First-principles data

We ran dielectric-dependent PBE0 on amorphous Y0.6Ga0.4O1.5 on Si (remark: a learned potential made the glass; this method failed its lab check) and found that its calculated insulator gap is 5.481 eV.